Calculated properties

crystal; space group; functional; cell volume V (Z = 2) [Å³]
Au₅AgSe₃; P6₃/mcm, No. 193; r²SCAN+rVV10; 378.0